When C at the O position (C_O) in PrLiO2 [P21/c, no. 14] (site 4e at 0.41 0.24 0.98, in the growth that favours it most) is calculated with r²SCAN with HSE06 band edges (remark: further charges may be stable), the energy of formation for net charge -2 with the electron chemical potential at the VBM is 9.69 eV. We ran r²SCAN+rVV10 with HSE06 band edges on Cl on O's site in C12H6Li2O4 [P21/c] (site 4e at 0.08 0.04 0.69, in equilibrium with the phases into which the crystal would decompose) (remark: further charges may be stable) and found that its energy of formation for net charge 0 with the electron chemical potential at the VBM is 2.73 eV.